Computed values

formula  symmetry  functional  remark  magnetic moment [μB/formula unit]
Bi3GaSe6  P3m1  r2SCAN+rVV10  -  0.00
CrPd₅Au₆  Immm  optPBE-vdW  not the ground state  4.09
Co₂MnIn  Fm3̄m  r2SCAN  the magnetic order is undecided  0.00
WCl4  C2/m  r2SCAN0  -  0.00
K₂Pb₂S₃  C2/c  r2SCAN+rVV10  -  0.00
Ti₂Cr₃Si₄  P2₁/c  r2SCAN  -  0.00
VOS  Pmn2₁  PBEsol  another spin order may be lower  0.67
Y4PdTe4  P-43m  r2SCAN  -  0.00
LiNi₃SiB  P6/mmm  r2SCAN  -  0.00
YMoO₃  R3c  r2SCAN+U  -  0.00
KY₂AgS₄  Cmcm  r2SCAN+rVV10  -  0.00
Rh₂In₂Sn  P3m1  PBEsol  -  0.00
B20 RuGe  P2₁3  r2SCAN  -  0.00
Ce₂IrPdGe₄  Amm2  r2SCAN  -  0.00
Mn2IrIn  F-43m  LDA  another spin order may be lower  1.07
MgAu₂  I4/mmm  r2SCAN  -  0.00
FeCo3Pd  Imm2  r2SCAN  another spin order may be lower  8.67
CeRu2Si2  I4/mmm  r2SCAN0  in its own antiferromagnetic order  0.00
Pd₅Au₂Ga  I4/mmm  r2SCAN  -  0.38
BaNiIr2  R3m  r2SCAN  -  0.00
K₂Pd₃Te₄  R3̄m  r2SCAN+rVV10  -  0.00
Ti3TaMn  C2/m  r2SCAN  -  0.00
Li8Te2SeS  I4/mmm  r2SCAN  -  0.00
Li₃S₂  R3̄  r2SCAN  -  0.00
KBa₄C₁₂H₈  P3̄m1  r2SCAN+rVV10  -  0.00
ThTe  P6̄m2  PBE  -  0.00
cubic Zn₃N₂  -  r2SCANh  -  0.00
Sr2ZnO2Cl2  I4/mmm  r2SCAN  -  0.00
CsKLiAlF6  F-43m  r2SCAN  -  0.00
Tl₂O₃  Pmma  r2SCAN  -  0.00
Nb₃Co₂Al₃  P6̄2m  PBEsol  another spin order may be lower  1.62
CsMgMn2Cl8  P-3  r2SCAN+U+rVV10  -  9.0